compound & symmetry & theory & remark & result \\
\hline
Mg3GeN & Pm-3m, #221 & r²SCAN & - & ratio of the two largest principal plasma energies (smaller/larger) 1; integrated solar absorptance A_sol of an optically flat surface 49 %; T_vis (daylight, 200 nm thick film) 3 %; localized surface plasmon resonance quality factor −ε_1/ε_2 at 555 nm 0.00; R(555 nm) 14 %; polarization contrast in reflectance at 555 nm 0 points \\
gallium sulfide (Ga3S) & R-3m, #166 & r2SCAN+rVV10 & - & ratio of the two largest principal plasma energies (smaller/larger) 1; integrated solar absorptance A_sol of an optically flat surface 30 %; T_vis (daylight, 10 nm thick film) 14 %; localized surface plasmon resonance quality factor −ε_1/ε_2 at 633 nm 0.28; R(633 nm) 68 %; polarization contrast in reflectance at 633 nm 4 points \\
mercury telluride (Hg8Te) & P4/m, #83 & r2SCAN+rVV10 & - & ratio of the two largest principal plasma energies (smaller/larger) 0.59; integrated solar absorptance A_sol of an optically flat surface 31 %; T_vis (daylight, 10 nm thick film) 23 %; localized surface plasmon resonance quality factor −ε_1/ε_2 at 633 nm 0.55; R(633 nm) 65 %; polarization contrast in reflectance at 633 nm 10 points \\
Mg-Pt-Sn compound MgPtSn & P63mc, #186 & r²SCAN & - & ratio of the two largest principal plasma energies (smaller/larger) 0.91; integrated solar absorptance A_sol of an optically flat surface 33 %; T_vis (daylight, 10 nm thick film) 38 %; localized surface plasmon resonance quality factor −ε_1/ε_2 at 633 nm 0.76; R(633 nm) 56 %; polarization contrast in reflectance at 633 nm 24 points \\
rubidium gallium arsenide (Rb3Ga2As2) & R-3m, #166 & r²SCAN & - & ratio of the two largest principal plasma energies (smaller/larger) 1; integrated solar absorptance A_sol of an optically flat surface 70 %; localized surface plasmon resonance quality factor −ε_1/ε_2 at 1550 nm 1.43; R(1550 nm) 73 %; polarization contrast in reflectance at 1550 nm 0 points \\
bismuth selenide (Bi10Se3) & R-3m, #166 & r²SCAN & only rough, in a semimetal & ratio of the two largest principal plasma energies (smaller/larger) 1 \\